Computed values

rhombohedral Nb₂WB₆ [R3̄m, rhombohedral] was studied in OFR2 (remark: doubtful: the cell and its end members may not have kept one structure), where its energy of mixing ΔE_mix (reference states: NbB₂ and WB₂, both in space group P6/mmm) equals -3.978 meV per atom.